TaN (101̄0) (P6̄m2) deposited on monoclinic ZrO₂ (110) by r2SCAN+rVV10 with HSE06 band edges (remark: this method failed a lab check: a barrier's change between two metals on one substrate) -> electron barrier 1.56 eV, hole barrier 3.64 eV
tetragonal CaZn₂GaAl (I4̄m2, #119) by r²SCAN -> states at the Fermi level 0.34 per eV per atom
orthorhombic HgC₄N₂H₄Cl₂ (Imma, #74) by r2SCAN+rVV10 -> distance to the next valence band 0.00 eV
tetragonal Zr₂ZnGa₉ (P4/mmm, #123) by r²SCAN -> states at the Fermi level 0.49 per eV per atom
zircon-type LuVO4 (I41/amd) by GGA-PBEsol -> median energy of the optical transitions 6.737 eV
tetragonal ScNb₂Mn₃ (P4/mmm, #123) by GGA-PBEsol -> volume 14 Å³/atom
h-BN-type MgO by r²SCAN -> strongest infrared line 506 cm-1, strongest infrared line's intensity 640 km/mol, total infrared intensity 1049 km/mol, highest polar longitudinal frequency 718 cm-1; vs experimental value: MgO (NaCl type, Fm-3m): zone-centre LO phonon 717 cm⁻¹ (infrared reflection analysis)
substitutional Se on the Si site at the NiSi(212)/Si(001) interface, 1.69×10¹⁴ per cm² by r²SCAN (remark: the contact is strongly strained; an idealized interface; this method failed its lab check) -> energy relative to the main interface site (in place of Si, in the interior of Si) 1.42 eV, energy relative to the main interface site (in place of Si, in the seventh atomic layer of Si) 1.33 eV, energy relative to the main interface site (in place of Si, in the third atomic layer of Si) 0.32 eV, energy relative to the main interface site (in place of Si, in the second atomic layer of Si) 0.15 eV, energy relative to the main interface site (in place of Si, in the first atomic layer of Si) 0.00 eV, energy relative to the main interface site (in place of Si, in the interior of NiSi) 1.32 eV